First-principles data

| Compound | Symmetry | Theory | Result |
|---|---|---|---|
| FeMnAc₂O₆ | Cmmm, no. 65 | r2SCAN+U shifted to the HSE06 gap | computed onset energy in excess of the band gap E_g 0.22 eV; lowest photon energy with direct absorption coefficient α_dir ≥ 10 μm⁻¹ 3.67 eV; α_direct at λ = 589 nm 0.00 per μm; η_max of an ideal 0.5 μm thick solar cell (direct transitions only) 8.3 % |
| Bi₂Te₃ | Pnma, no. 62 | r2SCAN shifted to the HSE06 gap + SOC | computed onset energy in excess of the band gap E_g 0.02 eV; lowest photon energy with direct absorption coefficient α_dir ≥ 10 μm⁻¹ 0.82 eV; α_direct at λ = 589 nm 72 per μm; η_max of an ideal 0.5 μm thick solar cell (direct transitions only) 11.5 % |
| Ag5SbS4Br2 | Amm2 | r2SCAN shifted to the HSE06 gap | computed onset energy in excess of the band gap E_g 0.15 eV; lowest photon energy with direct absorption coefficient α_dir ≥ 10 μm⁻¹ 2.43 eV; α_direct at λ = 589 nm 5.2 per μm; η_max of an ideal 0.5 μm thick solar cell (direct transitions only) 24.2 % |
| PtNa₂C₂ | P3̄m1, no. 164 | r2SCAN shifted to the HSE06 gap | computed onset energy in excess of the band gap E_g 0.31 eV; η_max of an ideal 0.5 μm thick solar cell (direct transitions only) 22.4 % |
| MnP₄O₁₂ | P2₁, no. 4 | r2SCAN+U shifted to the HSE06 gap | computed onset energy in excess of the band gap E_g 0.44 eV; lowest photon energy with direct absorption coefficient α_dir ≥ 10 μm⁻¹ 3.41 eV; α_direct at λ = 589 nm 0.00 per μm; η_max of an ideal 0.5 μm thick solar cell (direct transitions only) 4.5 % |
| PtBa₅As₂O | Cmc2₁, no. 36 | r2SCAN+rVV10 shifted to the HSE06 gap | computed onset energy in excess of the band gap E_g 0.02 eV; lowest photon energy with direct absorption coefficient α_dir ≥ 10 μm⁻¹ 1.77 eV; α_direct at λ = 589 nm 25 per μm; η_max of an ideal 0.5 μm thick solar cell (direct transitions only) 32.2 % |
| Cu2CdGeS4 | I-42m | r2SCAN shifted to the HSE06 gap | computed onset energy in excess of the band gap E_g 0.03 eV; lowest photon energy with direct absorption coefficient α_dir ≥ 10 μm⁻¹ 2.61 eV; α_direct at λ = 589 nm 5.1 per μm; η_max of an ideal 0.5 μm thick solar cell (direct transitions only) 29.1 % |
| UAgLiBr₆ | Pnn2, no. 34 | r2SCAN+U shifted to the HSE06 gap | computed onset energy in excess of the band gap E_g 0.09 eV; lowest photon energy with direct absorption coefficient α_dir ≥ 10 μm⁻¹ 4.00 eV; α_direct at λ = 589 nm 0.00 per μm; η_max of an ideal 0.5 μm thick solar cell (direct transitions only) 7.6 % |